{"formula": "SrCa5O6", "sg": "C2/m", "xc": "r²SCAN", "hole Fröhlich coupling constant": 3.76, "polaron binding energy Ep (holes) [meV]": 264, "effective mass of the hole polaron [m_e]": 3.7, "effective longitudinal optical phonon frequency [meV]": 67}